tetragonal ZrNi$_2$ZnAl$_4$ (space group I4/mmm)
functional: DFT-r2SCAN
ε$_1$ at 633 nm: 5.8
dielectric loss factor ε″ at 633 nm wavelength: 15